r2SCAN, harmonic, at constant volume predicts that La$_{2}$SnTe (space group #123) has a harmonic heat capacity at 298 K by r2SCAN of 97.6 J/(mol K).